First-principles data

With r2SCAN meta-GGA, we obtain for Hf2InB [R-3m, rhombohedral] an electrons per atom (filled shells, Hf 5d) of 2.9, a band centre from the Fermi level (filled shells, Hf 5d) of -1.97 eV, an electrons per atom (filled shells, In 5s) of 1.2, a band centre from the Fermi level (filled shells, In 5s) of -5.17 eV, an electrons per atom (filled shells, In 5p) of 2.2 and a band centre from the Fermi level (filled shells, In 5p) of -2.27 eV.